{"compound": "Ga4Cu3Hf2", "space_group": "#64", "method": "DFT (r2SCAN)", "volume-normalised absorption cross-section of a small spherical particle in water over 400–700 nm [μm²/μm³]": 16, "volume-normalised absorption cross-section of a small spherical particle in water over 700–1350 nm [μm²/μm³]": 5.1}
{"compound": "Ir4Ag2B3", "space_group": "Amm2", "method": "DFT (r2SCAN)", "volume-normalised absorption cross-section of a small spherical particle in water over 400–700 nm [μm²/μm³]": 14, "volume-normalised absorption cross-section of a small spherical particle in water over 700–1350 nm [μm²/μm³]": 7.1}
{"compound": "YMgNi2Ge2", "space_group": "P-3m1", "method": "DFT (r2SCAN)", "volume-normalised absorption cross-section of a small spherical particle in water over 400–700 nm [μm²/μm³]": 21, "volume-normalised absorption cross-section of a small spherical particle in water over 700–1350 nm [μm²/μm³]": 8.3}
{"compound": "Zr3Sn4Sb2", "space_group": "C2", "method": "DFT (r2SCAN)", "volume-normalised absorption cross-section of a small spherical particle in water over 400–700 nm [μm²/μm³]": 11, "volume-normalised absorption cross-section of a small spherical particle in water over 700–1350 nm [μm²/μm³]": 3.7}